Calculated properties

We ran r2SCAN on the 155Gd Mössbauer spectrum of LiGd4CuO8 (space group Cmmm) and found that its ⟨δ⟩ relative to the SmPd3 source is 0.52 mm/s.